{"formula": "CuSn(PO4)2", "sg": "P21/m", "xc": "r2SCAN and HSE06", "band center of the strongest IR absorption [1/cm]": 1079, "maximum IR mode intensity [km/mol]": 1864, "IR intensity summed over all modes [km/mol]": 8836, "highest infrared-active longitudinal optical mode frequency [1/cm]": 1253}
{"formula": "BaSc2Si3O10", "sg": "P21/m", "xc": "r²SCAN", "band center of the strongest IR absorption [1/cm]": 892, "maximum IR mode intensity [km/mol]": 2038, "IR intensity summed over all modes [km/mol]": 13992, "highest infrared-active longitudinal optical mode frequency [1/cm]": 1099}
{"formula": "Cu2Nd4O7", "sg": "C2/m, #12", "xc": "r²SCAN", "band center of the strongest IR absorption [1/cm]": 337, "maximum IR mode intensity [km/mol]": 2023, "IR intensity summed over all modes [km/mol]": 9527, "highest infrared-active longitudinal optical mode frequency [1/cm]": 659}
{"formula": "SnPtSe", "sg": "P213, #198", "xc": "r²SCAN", "band center of the strongest IR absorption [1/cm]": 161, "maximum IR mode intensity [km/mol]": 299, "IR intensity summed over all modes [km/mol]": 648, "highest infrared-active longitudinal optical mode frequency [1/cm]": 207}
{"formula": "orthorhombic Sr2Ge", "xc": "r²SCAN", "band center of the strongest IR absorption [1/cm]": 90, "maximum IR mode intensity [km/mol]": 176, "IR intensity summed over all modes [km/mol]": 803, "highest infrared-active longitudinal optical mode frequency [1/cm]": 170}
{"formula": "Ga2MnMgO6", "sg": "R3, #146", "xc": "r2SCAN+U and HSE06", "band center of the strongest IR absorption [1/cm]": 516, "maximum IR mode intensity [km/mol]": 3369, "IR intensity summed over all modes [km/mol]": 7813, "highest infrared-active longitudinal optical mode frequency [1/cm]": 740}
{"formula": "AlInF6", "sg": "P-31c, #163", "xc": "r²SCAN", "band center of the strongest IR absorption [1/cm]": 589, "maximum IR mode intensity [km/mol]": 629, "IR intensity summed over all modes [km/mol]": 2449, "highest infrared-active longitudinal optical mode frequency [1/cm]": 723}
{"formula": "Ni4SrO8", "sg": "R-3m, #166", "xc": "PBEsol+U", "band center of the strongest IR absorption [1/cm]": 541, "maximum IR mode intensity [km/mol]": 2523, "IR intensity summed over all modes [km/mol]": 6510, "highest infrared-active longitudinal optical mode frequency [1/cm]": 658}
{"formula": "Mn2NiO4", "sg": "Imma, #74", "xc": "r2SCAN+U and HSE06", "band center of the strongest IR absorption [1/cm]": 411, "maximum IR mode intensity [km/mol]": 1650, "IR intensity summed over all modes [km/mol]": 4488, "highest infrared-active longitudinal optical mode frequency [1/cm]": 680}
{"formula": "AgMgF3", "sg": "Pnma", "xc": "r²SCAN", "band center of the strongest IR absorption [1/cm]": 286, "maximum IR mode intensity [km/mol]": 203, "IR intensity summed over all modes [km/mol]": 1198, "highest infrared-active longitudinal optical mode frequency [1/cm]": 565}
{"formula": "CoLaSeO6", "sg": "P312, #149", "xc": "r2SCAN+U", "band center of the strongest IR absorption [1/cm]": 502, "maximum IR mode intensity [km/mol]": 3096, "IR intensity summed over all modes [km/mol]": 6280, "highest infrared-active longitudinal optical mode frequency [1/cm]": 743}
{"formula": "CuSr2F6", "sg": "Cmce, #64", "xc": "r2SCAN and HSE06", "band center of the strongest IR absorption [1/cm]": 311, "maximum IR mode intensity [km/mol]": 318, "IR intensity summed over all modes [km/mol]": 1822, "highest infrared-active longitudinal optical mode frequency [1/cm]": 558}
{"formula": "CuN2F2", "sg": "C2/m", "xc": "r2SCAN+rVV10 and HSE06", "band center of the strongest IR absorption [1/cm]": 416, "maximum IR mode intensity [km/mol]": 324, "IR intensity summed over all modes [km/mol]": 539, "highest infrared-active longitudinal optical mode frequency [1/cm]": 528}
{"formula": "NbScSr2O6", "sg": "C2/m, #12", "xc": "r²SCAN", "band center of the strongest IR absorption [1/cm]": 235, "maximum IR mode intensity [km/mol]": 2736, "IR intensity summed over all modes [km/mol]": 14140, "highest infrared-active longitudinal optical mode frequency [1/cm]": 754}
{"formula": "SnH5C2PO3", "sg": "Cc, #9", "xc": "r2SCAN+rVV10 and r2SCAN", "band center of the strongest IR absorption [1/cm]": 961, "maximum IR mode intensity [km/mol]": 764, "IR intensity summed over all modes [km/mol]": 4148, "highest infrared-active longitudinal optical mode frequency [1/cm]": 3101}
{"formula": "SrAs2O4", "sg": "C2, #5", "xc": "r2SCAN+rVV10 and r2SCAN", "band center of the strongest IR absorption [1/cm]": 755, "maximum IR mode intensity [km/mol]": 748, "IR intensity summed over all modes [km/mol]": 3935, "highest infrared-active longitudinal optical mode frequency [1/cm]": 825}
{"formula": "TiAs2O7", "sg": "C2/c, #15", "xc": "r²SCAN", "band center of the strongest IR absorption [1/cm]": 800, "maximum IR mode intensity [km/mol]": 2371, "IR intensity summed over all modes [km/mol]": 13091, "highest infrared-active longitudinal optical mode frequency [1/cm]": 1013}
{"formula": "K2S3", "sg": "Cmc21, #36", "xc": "r2SCAN+rVV10 and r2SCAN", "band center of the strongest IR absorption [1/cm]": 446, "maximum IR mode intensity [km/mol]": 236, "IR intensity summed over all modes [km/mol]": 634, "highest infrared-active longitudinal optical mode frequency [1/cm]": 468}
{"formula": "Ta3YN6", "sg": "P21/m, #11", "xc": "r²SCAN", "band center of the strongest IR absorption [1/cm]": 304, "maximum IR mode intensity [km/mol]": 5838, "IR intensity summed over all modes [km/mol]": 24487, "highest infrared-active longitudinal optical mode frequency [1/cm]": 789}
{"formula": "Pt4TiZr2Sb4", "sg": "I-42m, #121", "xc": "r²SCAN", "band center of the strongest IR absorption [1/cm]": 168, "maximum IR mode intensity [km/mol]": 469, "IR intensity summed over all modes [km/mol]": 1641, "highest infrared-active longitudinal optical mode frequency [1/cm]": 262}
{"formula": "RhTaGe", "sg": "F-43m, #216", "xc": "r²SCAN", "band center of the strongest IR absorption [1/cm]": 240, "maximum IR mode intensity [km/mol]": 1115, "IR intensity summed over all modes [km/mol]": 1236, "highest infrared-active longitudinal optical mode frequency [1/cm]": 281}
{"formula": "MoO3", "sg": "Pna21, #33", "xc": "r²SCAN", "band center of the strongest IR absorption [1/cm]": 544, "maximum IR mode intensity [km/mol]": 2163, "IR intensity summed over all modes [km/mol]": 8481, "highest infrared-active longitudinal optical mode frequency [1/cm]": 1029}
{"formula": "SrGe6N8", "sg": "Imm2, #44", "xc": "r²SCAN", "band center of the strongest IR absorption [1/cm]": 724, "maximum IR mode intensity [km/mol]": 3564, "IR intensity summed over all modes [km/mol]": 14818, "highest infrared-active longitudinal optical mode frequency [1/cm]": 923}
{"formula": "YOF", "sg": "P21/c, #14", "xc": "r²SCAN", "band center of the strongest IR absorption [1/cm]": 355, "maximum IR mode intensity [km/mol]": 515, "IR intensity summed over all modes [km/mol]": 1720, "highest infrared-active longitudinal optical mode frequency [1/cm]": 636}